DFT results

D019 MoCo3 (P63/mmc) was studied in PET-OMat-S (machine-learned potential), where its unit-cell volume equals 91.49 Å³ and its number of atoms in the cell equals 8.
Within DFT (PBEsol), In2Ag2TeSe3 (C2) is found to have a unit-cell volume of 458.5 Å³ and a number of formula units Z of 2.
Within RPBE, NbIr (P4/mmm) is found to have a unit-cell volume of 32.56 Å³, a number of atoms in the cell of 2 and a volume per atom of 16.28 Å³.
Within optPBE-vdW, WTe2 (R3m) is found to have a unit-cell volume (hexagonal axes) of 244.7 Å³ and a number of atoms in the cell of 9.
MoSi2-type AlAu2 (I4/mmm) was studied in r2SCAN meta-GGA, where its unit-cell volume (6 atoms) equals 98.19 Å³.
Within r2SCAN meta-GGA, Cr3Fe2LiO8 (R-3m) is found to have a unit-cell volume (hexagonal axes, 42 atoms) of 419.2 Å³.
ErSrIO6 (P-31c) was studied in r2SCAN meta-GGA, where its unit-cell volume (Z = 2) equals 272.9 Å³.
Within DFT (PBE), Sn2Cu3Ag3 (Pm) is found to have a unit-cell volume (Z = 1) of 137.2 Å³.
Within r2SCANh, LiCsS (P4/nmm) is found to have a unit-cell volume (Z = 2) of 156.2 Å³.
Within PET-MAD-S 1.6 (machine-learned potential), Be5S4Te (I-4m2) is found to have a unit-cell volume of 317.8 Å³ and a number of formula units Z of 2.
AlGaSrS4 (P4/nbm) was studied in DFT (PBEsol), where its unit-cell volume equals 320.6 Å³, its number of atoms in the cell equals 14 and its volume per atom equals 22.90 Å³.
Within PBE+D3(BJ), aluminum phosphate (I-4) is found to have a unit-cell volume of 176.9 Å³, a number of atoms in the cell of 12 and a volume per atom of 14.74 Å³.